crystal	space group	method	computed band gap [eV]
Ag2HgSnTeSe3	Cm	HSE06	0.26